HSbS2 in P-1, neutral antisite Sb on the S sublattice (next to 1 H), cell size N_atoms = 32 by DD-r²SCANH (remark: doubtful: a missing or small moment may come from starting with too little spin, or none) => net spin moment of the cell 0.000 μB, largest spin moment on one atom 0.000 μB
ordered In0.4Ga0.6N in Cm, neutral N self-interstitial, cell size N_atoms = 30 by PBEsol (remark: doubtful: it relaxed to a cell whose proportions differ from the given one's by over 8%) => net spin moment of the cell 1.038 μB, largest spin moment on one atom 0.317 μB
Li2AgBiCl6 in R3, Si substituting for Bi, 1 in 4 by r²SCAN+rVV10 => net spin moment of the cell 1 μB, largest spin moment on one atom 0.356 μB
BiSb5Se3Te6 in P3m1, neutral antisite Bi on the Se sublattice (next to 6 Sb), cell size N_atoms = 45 by optB88-vdW (remark: doubtful) => net spin moment of the cell 0.497 μB, largest spin moment on one atom 0.096 μB
chalcopyrite AgInSe2 in I-42d, Sc substituting for Ag, 1 in 10 by PBEsol+SOC (remark: doubtful) => net spin moment of the cell 0.431 μB, largest spin moment on one atom 0.105 μB, largest orbital moment on one atom, in size 0.001 μB
ordered Sr0.25Ca0.75O in Pm-3m, Na atom occupying a Sr lattice site, on 1 of 4 sublattice sites by r2SCAN => net spin moment of the cell 1 μB, largest spin moment on one atom 0.111 μB
Ruddlesden-Popper Ba2ZrO4 in I4/mmm, Ge atom occupying an O lattice site (next to 1 Zr), on 1 of 20 sublattice sites by r2SCAN => net spin moment of the cell 2 μB
Hf3Zr2S6Se4 in P3m1, neutral missing Se atom (site 3 of 4), cell size N_atoms = 45 by r²SCAN+D3(BJ) => net spin moment of the cell 1.958 μB, largest spin moment on one atom 0.309 μB
Ti3FeAl3Si2 in P31m, neutral antisite Fe on the Ti sublattice, cell size N_atoms = 27 by r2SCAN (remark: doubtful) => net spin moment of the cell 2.092 μB
K2CdCl4 in C2/m, Se atom occupying a Cl lattice site (next to 2 Cd), on 1 of 16 sublattice sites by r²SCAN-L => net spin moment of the cell 1.001 μB, largest spin moment on one atom 0.529 μB
CaV2O6 in C2/m, In atom occupying a vanadium lattice site, on 1 of 6 sublattice sites by PBEsol (remark: doubtful) => net spin moment of the cell 2 μB
KMgCl3 in P4/mbm, neutral Cl vacancy (4-fold site), 40-atom cell by r2SCAN => net spin moment of the cell 1 μB, largest spin moment on one atom 0.064 μB
cinnabar-type HgO, Co atom occupying a Hg lattice site, 8.33% Co-doped by r²SCAN+rVV10 => net spin moment of the cell 3.001 μB, largest spin moment on one atom 2.494 μB
In4P2AsSb in P-4m2, Ge substituting for Sb, 1 in 4 by r2SCAN (remark: doubtful) => net spin moment of the cell 0.333 μB, largest spin moment on one atom 0.097 μB
M-type LuTaO4 in C2/c, Hf substituting for Lu, 1 in 4 by PBEsol (remark: doubtful: the moment doesn't fit the electron count, so bands are partly filled on this k-mesh) => net spin moment of the cell 0.800 μB, largest spin moment on one atom 0.200 μB
Ba6PtS5 in C2/m, neutral Ba vacancy (site 2 of 2), 36-atom cell by LDA => net spin moment of the cell 1.98 μB, largest spin moment on one atom 0.445 μB
In2Ga4N5As in P3, neutral missing In atom (4-fold site), cell size N_atoms = 36 by vdW-DF => net spin moment of the cell 3 μB, largest spin moment on one atom 0.560 μB
zinc-blende GaN, Cl atom occupying a N lattice site, on 1 of 16 sublattice sites by WC (remark: doubtful) => net spin moment of the cell 0.311 μB, largest spin moment on one atom 0.010 μB
InGa6N7 in R3, neutral missing Ga atom (site 2 of 2), cell size N_atoms = 28 by mTASK => net spin moment of the cell 3 μB, largest spin moment on one atom 0.636 μB
In4GaAl2As7 in R3m, neutral antisite As on the In sublattice (site 2 of 4), cell size N_atoms = 42 by r²SCAN+D4 => net spin moment of the cell 0.000 μB, largest spin moment on one atom 0.000 μB
Cs2OsCl5Br in I4mm, S atom occupying a Br lattice site, on 1 of 4 sublattice sites by r2SCAN => net spin moment of the cell 9 μB, largest spin moment on one atom 1.454 μB
Sr2CuSi2O7 in P-42_1m, Li atom occupying a Cu lattice site, on 1 of 4 sublattice sites by AM05 => net spin moment of the cell 2 μB, largest spin moment on one atom 0.669 μB
La3NbO7 in Cmcm, Ir atom occupying a Nb lattice site, on 1 of 4 sublattice sites by PBEsol => net spin moment of the cell 2 μB, largest spin moment on one atom 0.883 μB
MgCdZn4S6 in P3m1, neutral H interstitial, cell size N_atoms = 36 by r2SCAN (remark: doubtful: the moment doesn't fit the electron count, so bands are partly filled on this k-mesh) => net spin moment of the cell 0.875 μB, largest spin moment on one atom 0.164 μB